Computed values

Within DFT-r2SCAN, the 99Ru Mössbauer spectrum of Ni2RuPt3 [Cmmm] is found to have an isomer shift (IS) at the Ru site relative to Ru metal of -0.26 mm/s, an e²qQ for Ru of 0.11 mm/s, a Vzz at the Ru nucleus of 1.40 ×10²¹ V/m² and an asymmetry parameter of the electric field gradient at Ru of 0.34.

Within DFT-r2SCAN, the 99Ru Mössbauer spectrum of HfNiRuGa [F-43m] is found to have an isomer shift (IS) at the Ru site relative to Ru metal of -0.25 mm/s and an e²qQ for Ru of 0.00 mm/s.

The 99Ru Mössbauer spectrum of La4RuAg [F-43m] was studied in DFT-r2SCAN, where its isomer shift (IS) at the Ru site relative to Ru metal equals 0.20 mm/s, its e²qQ for Ru equals 0.43 mm/s, its Vzz at the Ru nucleus equals 5.60 ×10²¹ V/m² and its asymmetry parameter of the electric field gradient at Ru equals 0.00.

Within DFT-r2SCAN, the 99Ru Mössbauer spectrum of Sc3Ni2RuGa3 [P-62m] is found to have an isomer shift (IS) at the Ru site relative to Ru metal of -0.34 mm/s, an e²qQ for Ru of 0.56 mm/s, a Vzz at the Ru nucleus of 7.23 ×10²¹ V/m² and an asymmetry parameter of the electric field gradient at Ru of 0.00.

Within DFT-r2SCAN, the 99Ru Mössbauer spectrum of CeRuH4 [Cmcm] is found to have an isomer shift (IS) at the Ru site relative to Ru metal of -0.33 mm/s.

The 99Ru Mössbauer spectrum of Ni2RuPd [P4/mmm] was studied in DFT-r2SCAN, where its isomer shift (IS) at the Ru site relative to Ru metal equals 0.04 mm/s, its e²qQ for Ru equals -0.03 mm/s, its Vzz at the Ru nucleus equals -0.40 ×10²¹ V/m² and its asymmetry parameter of the electric field gradient at Ru equals 0.00.

The 99Ru Mössbauer spectrum of Ba5Ru2O9(O2) [C2/c] was studied in DFT-r2SCAN, where its isomer shift (IS) at the Ru site relative to Ru metal equals 0.06 mm/s, its e²qQ for Ru equals -0.11 mm/s and its Vzz at the Ru nucleus equals -1.43 ×10²¹ V/m².

The 99Ru Mössbauer spectrum of Ru2ZrIn [Fm-3m] was studied in DFT-r2SCAN, where its isomer shift (IS) at the Ru site relative to Ru metal equals -0.47 mm/s and its e²qQ for Ru equals 0.00 mm/s.

Within DFT-r2SCAN, the 99Ru Mössbauer spectrum of W8Ru [I4/mmm] is found to have an isomer shift (IS) at the Ru site relative to Ru metal of -0.07 mm/s, an e²qQ for Ru of 0.52 mm/s, a Vzz at the Ru nucleus of 6.69 ×10²¹ V/m² and an asymmetry parameter of the electric field gradient at Ru of 0.00.

Within DFT-r2SCAN, the 99Ru Mössbauer spectrum of NbRuPt [Cmcm] is found to have an isomer shift (IS) at the Ru site relative to Ru metal of -0.10 mm/s and an e²qQ for Ru of 0.03 mm/s.

The 99Ru Mössbauer spectrum of CrRu3 [P6_3/mmc] was studied in DFT-r2SCAN, where its isomer shift (IS) at the Ru site relative to Ru metal equals 0.05 mm/s, its e²qQ for Ru equals 0.03 mm/s, its Vzz at the Ru nucleus equals 0.41 ×10²¹ V/m² and its asymmetry parameter of the electric field gradient at Ru equals 0.49.

Within DFT-r2SCAN, the 99Ru Mössbauer spectrum of Sc3Ru2Ir [P4/mmm] is found to have an isomer shift (IS) at the Ru site relative to Ru metal of -0.12 mm/s, an e²qQ for Ru of 0.04 mm/s, a Vzz at the Ru nucleus of 0.46 ×10²¹ V/m² and an asymmetry parameter of the electric field gradient at Ru of 0.00.

Within DFT-r2SCAN, the 99Ru Mössbauer spectrum of 6H-perovskite Ba3CdRu2O9 is found to have an isomer shift (IS) at the Ru site relative to Ru metal of 0.06 mm/s, an e²qQ for Ru of -0.01 mm/s, a Vzz at the Ru nucleus of -0.081 ×10²¹ V/m² and an asymmetry parameter of the electric field gradient at Ru of 0.00.

Within DFT-r2SCAN, the 99Ru Mössbauer spectrum of TaNbCrRu [F-43m] is found to have an isomer shift (IS) at the Ru site relative to Ru metal of 0.18 mm/s and an e²qQ for Ru of 0.00 mm/s.

Within DFT-r2SCAN, the 99Ru Mössbauer spectrum of VCrMnRu [F-43m] is found to have an isomer shift (IS) at the Ru site relative to Ru metal of 0.02 mm/s and an e²qQ for Ru of 0.00 mm/s.

The 99Ru Mössbauer spectrum of RuPt2Au [R-3m] was studied in DFT-r2SCAN, where its isomer shift (IS) at the Ru site relative to Ru metal equals -0.25 mm/s, its e²qQ for Ru equals 0.07 mm/s, its Vzz at the Ru nucleus equals 0.96 ×10²¹ V/m² and its asymmetry parameter of the electric field gradient at Ru equals 0.00.